orthorhombic ZnGaSnBi3 (space group Imm2) was studied in HISS, where its unit cell volume equals 399.0 Å³ and its number of formula units Z equals 2.